{"compound": "Tm₂CaO₄", "space_group": "No. 227", "method": "r2SCAN", "κ_L along a at 600 K (BTE, r2SCAN) [W/mK]": 7.19, "b-axis lattice thermal conductivity at 600 K from the Boltzmann transport equation with r2SCAN [W/mK]": 7.19, "r2SCAN BTE lattice thermal conductivity along c at 600 K [W/mK]": 7.19, "r2SCAN BTE mean free path Λ_50 at 50% thermal conductivity accumulation at 600 K [nm]": 73.3, "directionally averaged lattice thermal conductivity κ_l at 600 K for a monoisotopic composition (Peierls–Boltzmann equation, r2SCAN) [W/mK]": 7.20, "fractional four-phonon contribution to the inverse lifetime of heat-carrying phonons at 600 K from Boltzmann transport theory at the r2SCAN level [%]": 7.0}